{"formula": "GeRuSe", "sg": "No. 31", "case": "conduction electrons", "xc": "r2SCAN with spin–orbit coupling", "remark": "The undoped crystal's own electrons and holes change the coefficient by 10 μV/K or more up to 10¹⁸ per cm³ at 600 K and up to 10¹⁹ at 900 K, and the second set's often at heavier doping and lower temperature too. Those values hang on the gap, and on giving electrons and holes the same relaxation time. r2SCAN usually makes a gap too narrow. HSE06 gives these bands a gap of 1.10 eV", "(S²σ/τ)_max at T = 300 K [×10¹⁰ W/(m K² s)]": 9.6, "(S²σ/τ)_max at T = 600 K [×10¹⁰ W/(m K² s)]": 27, "(S²σ/τ)_max at T = 900 K [×10¹⁰ W/(m K² s)]": 53}